Calculated properties

## InGaTiF$_{6}$ (C2)
r2SCAN+U results
formation energy per atom: -2.8 eV per atom

## hafnium silicon telluride (P4/nmm)
HSE06 results
theoretical band gap with SOC: 0.00 eV

## Li$_{6}$Be$_{3}$(BO$_{3}$)$_{4}$ (P$\bar{1}$)
r2SCAN results
stiffness matrix element C$_{45}$: 2.5 GPa
stiffness matrix element C$_{46}$: -3.9 GPa
stiffness matrix element C$_{56}$: -30.2 GPa

## YPdPt$_{2}$ (P4/mmm)
r2SCAN results
volume-specific absorption cross-section σ$_{abs}$/V of a small sphere in H₂O (400–700 nm): 9.6 μm²/μm³
volume-specific absorption cross-section σ$_{abs}$/V of a small sphere in H₂O (700–1350 nm): 5.3 μm²/μm³

## LaYCo$_{10}$ (Pmmm)
r2SCAN results
formation energy per atom: 0.0 eV per atom

## MgTiIrAl (F$\bar{4}$3m), vacant magnesium site (Va$_{\mathrm{Mg}}$), Δμ at the growth limit of lowest defect ΔH$_{f}$
r2SCAN with HSE06 band edges results
remark: further charges may be stable
formation energy with the Fermi level at midgap: -0.54 eV

## Y$_{2}$RhIr$_{4}$Ge$_{3}$ (P$\bar{4}$m2)
r2SCAN results
average volume per atom: 18 Å³ per atom

## Ca3Al3TaSi2O14 (P321)
GW (G0W0 from r2SCAN) results
theoretical E$_{g}$ (direct): 7.64 eV
Z factor at the valence band edge: 0.79
quasiparticle weight at the conduction band minimum: 0.82
theoretical band gap with SOC: 7.56 eV
theoretical lowest direct bandgap including spin-orbit interaction: 7.56 eV

## Hg$_{7}$P$_{4}$Br$_{6}$ (P2$_{1}$/c)
r2SCAN with spin–orbit coupling results
spin-orbit-induced spin splitting in the valence band: 0.00 meV
valence-band linear Rashba/Dresselhaus spin-splitting coefficient: 0.00 eV Å
spin splitting Δ$_{CB}$: 0.00 meV
conduction-band spin-splitting coefficient α: 0.00 eV Å

## palladium triphosphide (Im$\bar{3}$), (100)-oriented surface, outermost layer P, subsurface Pd
r2SCAN results
E$_{vac}$ − E$_{F}$: 5.1 eV

## KTl$_{2}$PaS$_{4}$ (P2/m)
r2SCAN+rVV10 results
valence-band separation E$_{v1}$ − E$_{v2}$: 0.89 eV

## SrGe(BO3)2 (R-3)
r2SCAN results
static dielectric constant ε$_{0}$: 9

## Hf4GaP (I422)
r2SCAN results
imaginary part of the interband dielectric function at 3 eV: 15
imaginary part of the interband dielectric function at 5 eV: 9.2

## Li$_{3}$MoO$_{3}$F$_{3}$ (R3), -2% biaxial strain parallel to (0001)
HSE06 results
theoretical band gap E$_{g}$: 5.6 eV

## Lu2HfTi3Ga3N3 (Cm), substrate: AlN(0001)
r2SCAN results
lattice mismatch strain with the AlN(0001) substrate at the best simple match: 1.8 %
minimum matching area on AlN(0001) within 2% lattice mismatch: 25 Å²

## BiScSe$_{3}$ (P2$_{1}$/m)
r2SCAN+rVV10 results
modulus of rigidity (G): 20 GPa
E-modulus: 50 GPa

## La6Ge2PSe3 (C2/m)
r2SCAN+rVV10 results
stiffness matrix element C$_{46}$: -8.8 GPa

## La$_{5}$Zn (P4/mmm)
r2SCAN results
hyperbolic bandwidth: 0.00 eV
absorptive part ε$_{2}$ of the interband dielectric function averaged from 800 to 2500 nm: 43

## Fe2Zn3 (I4/mmm)
r2SCAN results
ħω_p: 6.28 eV
root mean square (RMS) electron velocity on the Fermi surface: 7.03 ×10⁵ m/s
figure of merit ρ$_{0λ}$: 10.5 ×10⁻¹⁶ Ω m²
lowest Drude plasma frequency: 6.24 eV
largest intraband plasma frequency: 6.36 eV
product of resistivity and electron mean free path along the most favourable axis: 9.76 ×10⁻¹⁶ Ω m²

## Y6Sb2PTe3 (C2/m)
r2SCAN+rVV10 results
bulk modulus B$_{0}$: 68 GPa

## Y$_{6}$Mg$_{23}$Te (Fm$\bar{3}$m)
r2SCAN results
ħω_p: 2.29 eV
root mean square (RMS) electron velocity on the Fermi surface: 2.76 ×10⁵ m/s
figure of merit ρ$_{0λ}$: 28.8 ×10⁻¹⁶ Ω m²

## K$_{3}$Ge(OH)S$_{3}$·H$_{2}$O (P$\bar{1}$), vacant hydrogen site (Va$_{\mathrm{H}}$), Wyckoff 2i, at 0.36 0.08 0.38 in direct coordinates
r2SCAN with HSE06 band edges results
reorganization energy for electron capture by the q = 0 defect: 0.87 eV
mean energy of the phonons coupled to electron capture by a center of charge 0: 43 meV
lower limit of the Huang-Rhys parameter for electron capture at q = 0: 20.2
classical barrier for nonradiative electron capture in the 0 charge state: 1.70 eV
E$_{em}$ (radiative e⁻ capture, initial charge 0): 2.44 eV

## 4H-SnS2 (P63mc), +2.25% shear strain between [1-100] and [11-20]
rVV10 results
lowest Γ-point phonon frequency excluding acoustic modes (imaginary reported as negative): 27.95 cm-1

## EuLa$_{2}$Ga$_{3}$ (P4/mmm)
PBEsol results
average volume per atom: 25 Å³ per atom

## TiPt$_{6}$Cu$_{5}$ (Cmmm)
r2SCAN+DMFT at 600 K with a fixed double counting results
magnetic-ion character at the poorer band edge in DMFT, set to 0 if gapless or if a wide band determines the gap: 0.00 %

## BaAu$_{5}$ (P6/mmm)
PBEsol with spin–orbit coupling results
Drude plasma energy: 4.4 eV
root-mean-square Fermi velocity: 0.60 ×10⁶ m/s
DOS at E$_{F}$ summed over both spin channels: 0.46 per eV per atom
λ$_{e}$-ph: 0.47
electron–phonon transport coupling constant λ$_{tr}$: 0.48
λ$_{tr}$-weighted median phonon energy: 6.7 meV

## Sc$_{3}$IrGaAl$_{2}$Ge$_{2}$ (Amm2)
r2SCAN results
modulus of rigidity (G): 80.9 GPa
E-modulus: 197 GPa
lateral contraction ratio ν: 0.21
D$_{calc}$: 6.33 g/cm³
bulk modulus B: 114 GPa
universal anisotropy index A^U: 0.15

## La$_{2}$MgPd$_{4}$Al$_{3}$ (P$\bar{4}$m2), (100)-oriented surface, outermost layer LaMgPd$_{2}$Al, subsurface LaPd$_{2}$Al$_{2}$
r2SCAN results
E$_{vac}$ − E$_{F}$: 3.7 eV

## TaMnPt$_{2}$ (P4/mmm)
r2SCAN results
magnetic moment per atom: 0.5 μB per atom

## Mg$_{2}$NbN$_{3}$ (Cmcm)
DD-r2SCANH with spin-orbit coupling results
theoretical band gap E$_{g}$: 1.2 eV

## Pt$_{2}$CoNiCu$_{2}$Al$_{4}$ (Cm)
PET-OMat-S (machine-learned potential) results
Hill shear modulus: 50.35 GPa
Young's modulus (Voigt–Reuss–Hill average): 135.1 GPa
highest phonon frequency at q = 0 for the cell used in the calculation: 382.9 cm-1
enthalpy of mixing ΔH$_{mix}$ from the P3m1 end members PtNiCuAl$_{2}$ and PtCoCuAl$_{2}$: 0.185 meV atom⁻¹
isotropic Poisson ratio (VRH): 0.342
longitudinal wave velocity of the polycrystalline aggregate: 4.986 km/s

## a-SiO$_{2}$/predominantly crystalline HfO$_{2}$ with an oxide dipole layer of Sn
r2SCAN with HSE06's opening results
remark: a learned potential made the glass
theoretical energy gap of the slab: 3.574 eV